DFT results

ZnCoP2O7 (space group P2_1/c), T/K = 300; r2SCAN+U; median free path (heat carriers): 26 nm; median speed (heat carriers): 3.2 km/s; median lifetime (heat carriers): 6.5 ps
KAlH4P4O14 (space group P-1); r2SCAN+rVV10; hole mass (at 9° from [1−11]): 2.0 m_e; hole mass (at 26° from the normal to the bc plane): 6.2 m_e; hole mass (at 7° from [111]): 31 m_e